Calculated properties

Task: estimate the r²SCAN result for cubic Cd3MnS4 [P-43m, no. 215].
Answer: conventional cell volume (8 atoms) 195.5 Å³ and volume per atom 24.44 Å³

Task: estimate the GGA-PBE result for NiCu2 [Immm].
Answer: conventional cell volume 69.24 Å³, number of formula units Z 2 and volume per atom 11.54 Å³

Task: estimate the GGA-PBEsol result for triclinic ZnTlAlSe3Te [P1, no. 1].
Answer: cell volume V (7 atoms) 188.7 Å³

Q: What does optB88-vdW give for BaSrHfZrO6 [Pmmm]?
A: The unit cell volume is 146.1 Å³ and the number of atoms in the cell is 10.

Task: estimate the r²SCAN result for Al2O3 [Pnma] (remark: doubtful: a label or description may not fit the structure that was computed).
Answer: volume of the conventional unit cell (20 atoms) 212.5 Å³

Task: estimate the r2SCAN+D4 result for orthorhombic HgF2 [Pnma, no. 62].
Answer: unit cell volume 154.1 Å³, number of atoms in the cell 12 and volume per atom 12.84 Å³

Task: estimate the r²SCAN result for Ni2Al3 [I4/mmm].
Answer: unit-cell volume (Z = 2) 124.5 Å³ and volume per atom 12.45 Å³

Q: What does HSEsol give for cubic Pd2MnSn [Fm-3m, no. 225]?
A: The conventional cell volume (Z = 4) is 256.6 Å³.

Task: estimate the GGA-PBEsol result for tetragonal Sr2HfTiO6 [I4/m, no. 87].
Answer: unit cell volume 252.2 Å³ and number of atoms in the cell 20

Task: estimate the SevenNet-0 (machine-learned potential) result for trigonal HfSi3O8 [P3m1, no. 156].
Answer: cell volume 240.8 Å³ and number of atoms in the cell 12

Task: estimate the GGA-PBEsol result for trigonal Ta3Co7FeAl [P3m1, no. 156].
Answer: conventional cell volume (Z = 1) 144.1 Å³

Task: estimate the r2SCAN+SOC result for hexagonal Ti3Co2Ir3 [P-62m, no. 189].
Answer: cell volume V (Z = 1) 109.3 Å³

Task: estimate the GGA-PBEsol result for hexagonal AgCuAl [P-6m2, no. 187].
Answer: cell volume (3 atoms) 43.09 Å³

Task: estimate the PET-OMat-S (machine-learned potential) result for orthorhombic ordered Ga0.5Al0.5S [Pnma, no. 62].
Answer: volume of the conventional unit cell (16 atoms) 357.0 Å³

Q: What does r²SCAN give for tetragonal Mn2Ir2Al [P4/mmm, no. 123]?
A: The cell volume V is 137.8 Å³ and the number of atoms in the cell is 10.

Q: What does r²SCAN give for rhombohedral Li2EuMg2Ge2 [R-3m, no. 166]?
A: The conventional cell volume (hexagonal axes, Z = 3) is 433.2 Å³ and the volume per atom is 20.63 Å³.